DFT results

DFT-r2SCAN gives Ca1 Ge1 Pt1 (P2_1/c) a convex hull distance ΔE_hull of 7 meV per atom, a cohesive energy of 4.85 eV atom⁻¹, an electronic density of states at the Fermi level N(EF) of 0.20 per eV per atom, a bare linear specific-heat coefficient γb of 1.44 mJ/(mol K²), a calculated density of 8.20 g/cm^3 and an energy of formation including the spin-orbit interaction of -0.950 eV atom⁻¹.